DFT results

## cobalt gold sulfide CoAuS$_{2}$ (R$\bar{3}$m, rhombohedral)
PBE results
cell volume V (hexagonal axes, Z = 3): 205.4 Å³